Compound & Method & Result \\
\hline
single-layer BiOI on a Ru (10$\bar{1}$0) electrode & r2SCAN+rVV10 & W$_{ad}$ (unrelaxed) 0.919 J/m²; monolayer–substrate separation 2.536 Å; work function Φ of the contact 4.831 eV; E$_{vac}$(with sheet) − E$_{vac}$(without sheet) -0.500 eV \\
single-layer MoSi$_{2}$N$_{4}$ on a Bi (0001) electrode & r2SCAN+rVV10 & W$_{ad}$ (unrelaxed) 0.249 J/m²; monolayer–substrate separation 3.549 Å; work function Φ of the contact 3.913 eV; E$_{vac}$(with sheet) − E$_{vac}$(without sheet) -0.218 eV \\
single-layer α-In$_{2}$Se$_{3}$ (octahedral In down) on a TaS$_{2}$ electrode & r2SCAN+rVV10 & W$_{ad}$ (unrelaxed) 0.252 J/m²; monolayer–substrate separation 3.33 Å; work function Φ of the contact 6.13 eV; E$_{vac}$(with sheet) − E$_{vac}$(without sheet) -1.46 eV \\
monolayer BiOCl on Ta(100) & r2SCAN+rVV10 & W$_{ad}$ (unrelaxed) 0.834 J/m²; monolayer–substrate separation 2.387 Å; work function Φ of the contact 3.738 eV; E$_{vac}$(with sheet) − E$_{vac}$(without sheet) 0.327 eV \\
single-layer MoSe$_{2}$ on a Ta (111) electrode & r2SCAN+rVV10 & W$_{ad}$ (unrelaxed) 1.867 J/m²; monolayer–substrate separation 2.045 Å; work function Φ of the contact 3.711 eV; E$_{vac}$(with sheet) − E$_{vac}$(without sheet) 0.746 eV \\
monolayer GaSe on PtTe2 & r2SCAN+rVV10 & W$_{ad}$ (unrelaxed) 0.226 J/m²; monolayer–substrate separation 3.62 Å; work function Φ of the contact 4.42 eV; E$_{vac}$(with sheet) − E$_{vac}$(without sheet) -0.0876 eV \\
monolayer BiOBr on TaSe2 & r2SCAN+rVV10 & W$_{ad}$ (unrelaxed) 0.228 J/m²; monolayer–substrate separation 3.408 Å; work function Φ of the contact 5.602 eV \\
single-layer GaS on an Ir (111) electrode & r2SCAN+rVV10 & W$_{ad}$ (unrelaxed) 0.866 J/m²; monolayer–substrate separation 2.312 Å; work function Φ of the contact 5.634 eV; E$_{vac}$(with sheet) − E$_{vac}$(without sheet) -1.169 eV \\